{"formula": "Pd2AuIn", "sg": "P4/mmm", "xc": "LDA", "density of states within about 0.2 eV of the Fermi energy [states/eV per atom]": 0.172, "mean Fermi speed [10⁵ m/s]": 6.490}